Computed values

With r2SCAN+rVV10, we obtain for the Mg2SiO4(101) [Pnma]/SrHfO3(010) [Pnma] interface a work of separation of 2.36 J/m², a shortest distance across of 2.02 Å and an interface dipole of -0.414 eV.

Calculations on the (11-20) facet of hexagonal InAuHf (space group P-6m2, No. 187) (film thickness 7.0 Å) with r2SCAN yield a mean distance to the nearest neighbour of 2.821 Å, a distance between the film's outermost nuclei of 5.340 Å and a shortest distance between two atoms of 2.684 Å.